Simulation summary

Task: estimate the r2SCAN+D3(BJ)-ATM result for a 2D form of In2Te3 (C2/m) (thickness of 2 layers).
Answer: cleavage energy Ecl 0.22 J/m²

Task: estimate the optPBE-vdW result for a 2D form of TaSn3S8 (C2/m) (1-layer-thick film).
Answer: cleavage energy Ecl 0.31 J/m²